Simulation summary

Crystal, Symmetry, System, Theory, Result
Sc6SiTe5(10-1) surface, "C2/m, monoclinic", terminated by Sc over Sc4SiTe5, DFT-r2SCAN, vertical relaxation of surface scandium (negative towards the centre of the slab) -0.56 Å
Ti3AuAl2(131) surface, "Cmmm, orthorhombic", terminated by Ti3AuAl2 over Ti3AuAl2, DFT-r2SCAN, vertical relaxation of surface titanium (negative towards the centre of the slab) -0.05 Å; vertical relaxation of surface aluminum (negative towards the centre of the slab) 0.05 Å; vertical relaxation of surface gold (negative towards the centre of the slab) -0.08 Å
CsCeF5(010) surface, "P21/c, monoclinic", terminated by 2 Cs over 4 F, DFT-r2SCAN, vertical relaxation of surface cesium (negative towards the centre of the slab) -0.38 Å
Nb3P(110) surface, "P42/n, tetragonal", terminated by Nb over Nb and Nb, DFT-r2SCAN, vertical relaxation of surface niobium (negative towards the centre of the slab) -0.24 Å
Cu7Ag(201) surface, "Cmmm, orthorhombic", terminated by Cu7Ag over Cu7Ag, DFT-r2SCAN, vertical relaxation of surface copper (negative towards the centre of the slab) -0.07 Å; vertical relaxation of surface silver (negative towards the centre of the slab) 0.17 Å
Pt5ZnP(001) surface, "P4/mmm, tetragonal", terminated by a half-occupied layer of P over 2 Pt, DFT-r2SCAN, vertical relaxation of surface phosphorus (negative towards the centre of the slab) -0.38 Å
Sr2Bi2O5, Pnma, "(100) surface, ending in O over Bi", DFT-r2SCAN, vertical relaxation of surface oxygen (negative towards the centre of the slab) -0.16 Å
NpCl4(100) surface, "I41/amd, tetragonal", terminated by Cl over NpCl2, r²SCAN+rVV10, vertical relaxation of surface chlorine (negative towards the centre of the slab) -0.22 Å
CuMgVO4(111) surface, "Cmcm, orthorhombic", terminated by a half-occupied layer of MgO2 over Cu, DFT-r2SCAN, vertical relaxation of surface oxygen (negative towards the centre of the slab) 0.14 Å; vertical relaxation of surface magnesium (negative towards the centre of the slab) -0.82 Å
CsCuS4(010) surface, "P212121, orthorhombic", "terminated by S over S (out of CsS), Cs (out of CsS) and CuS", r²SCAN+rVV10, vertical relaxation of surface sulfur (negative towards the centre of the slab) -0.02 Å
Ti3VN4(110) surface, "Cmmm, orthorhombic", terminated by a half-occupied layer of Ti over 2 N, DFT-r2SCAN, vertical relaxation of surface titanium (negative towards the centre of the slab) -0.30 Å
NiAlCr4S8(310) surface, "F-43m, cubic", "terminated by NiCrS2 (out of NiAlCr2S4) over a half-occupied layer of Cr2S4, AlCrS2 (out of NiAlCr2S4) and Cr2S4", DFT-r2SCAN, vertical relaxation of surface sulfur (negative towards the centre of the slab) 0.06 Å; vertical relaxation of surface chromium (negative towards the centre of the slab) -0.23 Å; vertical relaxation of surface nickel (negative towards the centre of the slab) -0.55 Å